{"compound": "SrCaZrTiO6", "space_group": "No. 85", "method": "rigid-ion Morse (force field)", "volume of the conventional unit cell [Å³]": 253.7, "number of atoms in the cell": 20}
{"compound": "LaSc2InN", "space_group": "No. 123", "method": "HSE06", "unit cell volume (Z = 1) [Å³]": 105.3, "volume per atom [Å³]": 21.06}
{"compound": "Sc3In2Te6", "space_group": "C2/m", "method": "r2SCAN", "cell volume V (Z = 2) [Å³]": 693.9, "volume per atom [Å³]": 31.54}
{"compound": "Sr2ZrSnO6", "space_group": "No. 225", "method": "MACE-MPA-0 (machine-learned potential)", "unit cell volume (40 atoms) [Å³]": 570.3}
{"compound": "Cd4Hg2SSe5", "space_group": "No. 156", "method": "PBE+D3(BJ)", "cell volume V (12 atoms) [Å³]": 340.5, "volume per atom [Å³]": 28.38}
{"compound": "FeNiTlTe2", "space_group": "No. 22", "method": "PET-OMat-S (machine-learned potential)", "unit cell volume [Å³]": 479.8, "number of formula units Z": 4}
{"compound": "Cd4Mg3Se2Te5", "space_group": "R3m", "method": "r2SCAN", "unit cell volume (hexagonal axes) [Å³]": 1368, "number of formula units Z": 3, "volume per atom [Å³]": 32.56}
{"compound": "Rh5Pt2Al6", "space_group": "No. 166", "method": "r2SCAN", "cell volume (hexagonal axes) [Å³]": 532.0, "number of atoms in the cell": 39}
{"compound": "GeSn2N4", "space_group": "Pm", "method": "PBEsol", "volume of the unit cell (14 atoms) [Å³]": 207.9}
{"compound": "Zr3Ti3CoSeS", "space_group": "No. 174", "method": "r2SCAN", "unit cell volume (9 atoms) [Å³]": 150.6, "volume per atom [Å³]": 16.73}
{"compound": "Hf2Zr2As", "space_group": "No. 164", "method": "PBEsol", "unit cell volume [Å³]": 107.1, "number of atoms in the cell": 5, "volume per atom [Å³]": 21.43}
{"compound": "C2H2O4Pb", "space_group": "No. 19", "method": "r²SCAN+rVV10", "unit cell volume [Å³]": 410.4, "number of atoms in the cell": 36}
{"compound": "La2Ni4Sb2CN", "space_group": "No. 12", "method": "HSE06", "conventional cell volume (20 atoms) [Å³]": 328.5}
{"compound": "La3In4Ge", "space_group": "No. 140", "method": "PBEsol", "volume of the unit cell [Å³]": 874.6, "number of atoms in the cell": 32, "volume per atom [Å³]": 27.33}
{"compound": "altaite (PbTe)", "method": "vdW-DF-cx", "unit cell volume (Z = 4) [Å³]": 275.0}
{"compound": "MoZr2N", "space_group": "No. 71", "method": "r2SCAN", "unit cell volume (Z = 2) [Å³]": 134.2, "volume per atom [Å³]": 16.77}
{"compound": "Cs2HgF6", "space_group": "No. 225", "method": "r2SCAN", "unit cell volume (Z = 4) [Å³]": 747.5, "volume per atom [Å³]": 20.76}
{"compound": "alpha-Li2O", "method": "PET-MAD-S 1.6+D3(BJ) (machine-learned potential)", "conventional cell volume [Å³]": 92.81, "number of formula units Z": 4}
{"compound": "Ba2OTe", "space_group": "No. 129", "method": "HSEsol", "volume of the unit cell (Z = 2) [Å³]": 248.0}
{"compound": "BeAgAuGeO4", "space_group": "I-4", "method": "HISS+SOC", "cell volume V [Å³]": 188.4, "number of formula units Z": 2}
{"compound": "Zr5C3As2", "space_group": "R-3m", "method": "r2SCAN", "volume of the conventional unit cell (hexagonal axes) [Å³]": 473.4, "number of atoms in the cell": 30}
{"compound": "Ba4CuAuSb2", "space_group": "No. 123", "method": "PBEsol", "unit-cell volume (8 atoms) [Å³]": 267.9, "volume per atom [Å³]": 33.49}
{"compound": "S", "space_group": "No. 221", "method": "SCAN", "cell volume [Å³]": 16.99, "number of atoms in the cell": 1}
{"compound": "C2N2H5Cl", "space_group": "No. 36", "method": "r²SCAN+D3(BJ)", "conventional cell volume [Å³]": 424.7, "number of formula units Z": 4}